First-principles data

We ran DFT-PBEsol on Co3Ir (P63/mmc) and found that its magnetic moment per formula unit is 5.36 μB.